Simulation summary

NaCl-type HfC by PBE -> average volume per atom 12.6 Å^3/atom
Fr6PtS2 (space group P-3m1) by r2SCAN+rVV10 -> average volume per atom 46.0 Å^3/atom
Hf2NbO6Br (space group Cmcm) by r2SCAN+rVV10 -> ΔEf -3.16 eV per atom
orthorhombic Rb2VRh3As4 (space group Cmme) by r2SCAN+rVV10 -> D_calc 6.09 g/cm3, energy relative to competing phases 27 meV/atom, atomization energy per atom 4.28 eV per atom, density of states at the Fermi energy 0.29 per eV per atom
hexagonal AuAg2Pd (space group P-6m2) by PET-OMat-S (machine-learned potential) (remark: without LO-TO splitting) -> maximum zone-center phonon frequency (no LO-TO splitting) 179 1/cm
cubic Cu3AuTiSe4 (space group P-43m) by r2SCAN+rVV10 -> ΔEf -0.46 eV per atom
rhombohedral Sb2SeTe2 (space group R3m), free-standing 2D crystal, 3 ML by PET-OMAD-S+D3(BJ) (machine-learned potential) -> cleavage energy Ecl 0.85 J m⁻²
CrGeO4 (space group Pmn21) by r2SCAN+U -> D_calc 5.55 g/cm3, energy relative to competing phases 8 meV/atom, density of states at the Fermi energy 0.06 per eV per atom